DFT results

* LaCsS2 in R-3m, +1.6% biaxial strain in the (11-20) plane, other dimensions held: DFT (r2SCAN) (remark: doubtful) effective mass of electrons 0.59 m_0
* NpS2I2 in C2/m: r2SCAN+rVV10 effective mass of electrons 17.00 m_0